Computed values

1. K2HgSe2 (I4/mmm): HSE06 unit cell volume (Z = 2) 388.8 Å³
2. LaLuIn2O6 (R32): PBEsol unit cell volume (hexagonal axes) 402.9 Å³, number of atoms in the cell 30
3. Sn7Ge3C2 (P3m1): PBE unit cell volume 344.7 Å³, number of formula units Z 1
4. ordered In0.5Ga0.5Se0.5S0.25Te0.25 (Cm): SevenNet-0+D3(BJ) (machine-learned potential) unit cell volume 441.7 Å³, number of atoms in the cell 16
5. MgZn2S3 (P-3m1): PBEsol unit cell volume (Z = 1) 98.12 Å³
6. Ba3Br2Cl4 (Amm2): r²SCAN unit cell volume 570.7 Å³, number of atoms in the cell 18
7. Zn2LuSbO6 (C2/m): r²SCAN unit cell volume 235.0 Å³, number of formula units Z 2
8. SrInBi (P3m1): WC unit cell volume 102.0 Å³, number of formula units Z 1
9. TaCu (P4/mmm): r2SCAN+rVV10 unit cell volume (2 atoms) 29.41 Å³
10. V5B2Si (I4/mcm): LDA unit cell volume 341.3 Å³, number of formula units Z 4
11. LaYTe (I4/mmm): PBE unit cell volume (Z = 4) 350.6 Å³, volume per atom 29.22 Å³
12. ReSeTe (P-6m2): optB88-vdW unit cell volume 147.4 Å³, number of formula units Z 2